crystal, space group, theory, electron effective mass [m₀]
Rb2NaPaSe4, P2/m, r²SCAN+rVV10, 8.90